1. TaReSSe3 in P3m1: PBE+D3(BJ) magnetic moment 0.28 μB per formula unit
2. La2NiO4 in #64: DFT (PBEsol) (remark: other calculations of this phase find no net moment) total magnetic moment 0.55 μB per formula unit
3. Mg3CdS4 in #115: r2SCAN+rVV10 total magnetic moment 0.00 μB per formula unit
4. CsLaTe2 in R-3m: r2SCAN+rVV10 total spin moment 0.00 μB/formula unit